[r2SCAN] ScZr3 (space group Pmmn): CIELAB lightness L* = 82, CIELAB a* (+ red, − green) = -1, b* value = 1, metric chroma C*ab = 1
[optB88-vdW] CaWSe₄ (space group I4₁/a, no. 88): CBM effective mass = 0.79 m₀
[r2SCAN+rVV10] Cd₄TeSe₂S (space group I-42m, no. 121): energy above the ground-state hull = 11 meV atom⁻¹, E_coh = 2.72 eV atom⁻¹, crystal density = 5.51 g/cm3, formation energy E_f calculated with spin–orbit coupling (SOC) = -0.674 eV atom⁻¹
[r2SCAN] TbAsSe (space group Pnma, no. 62), 600 K: phonon frequency below which 50% of the heat is carried = 75 cm-1, phonon frequency below which 90% of the heat is carried = 139 cm-1
[r2SCAN] RbTaWO6 (space group Ima2): average phonon frequency of the Rb atoms = 51 cm-1, average phonon frequency of the Ta atoms = 170 cm-1, average phonon frequency of the W atoms = 199 cm-1, average phonon frequency of the O atoms = 452 cm-1
[PBEsol] BaNi₂P₂ (space group I4/mmm, no. 139), at p = 4.5 GPa: cell volume per atom = 17 Å3/atom
[r2SCAN with HSE06 band edges] largely disordered PbPt/amorphous HfO₂, with 4.5 O/nm² at the interface (remark: a learned potential made the glass; doubtful): p-type Schottky barrier = 2.616 eV
[r2SCAN] Y₂Au₃Ge (space group Pmm2, no. 25): nearest-neighbour bond length d(Au–Ge) = 2.55 Å, shortest Au–Au distance = 2.71 Å, nearest-neighbour bond length d(Y–Au) = 3.08 Å
[SevenNet-l3i5 (machine-learned potential)] Mg₃LaSc₂ (space group P4/mmm, no. 123) (remark: doubtful: it relaxed to a cell whose proportions differ from the given one's by over 8%): G_VRH = 14.74 GPa, Hill Young's modulus EH = 39.83 GPa, c11 = 48.79 GPa, c12 = 42.55 GPa, c13 = 41.47 GPa, c33 = 54.20 GPa
[PBEsol] LuScSi (space group I4/mmm, no. 139), (001)-plane biaxial strain: -3%: density of electronic states g(E) within roughly 0.2 eV on either side of the Fermi level = 1.286 states/eV per atom, strain-induced change in total energy = 19.93 meV atom⁻¹, direction-averaged in-plane stress σip (positive for tension) = -4.928 GPa
[DD-r2SCANH] K₂AcLaS₄ (space group P2/m, no. 10): calculated band gap Eg = 4.5 eV
[r2SCAN] PtCu₂Zn₆ (space group P-3m1, no. 164): DOS at EF with SOC = 0.19 per eV per atom, cohesive energy including spin-orbit coupling = 2.60 eV atom⁻¹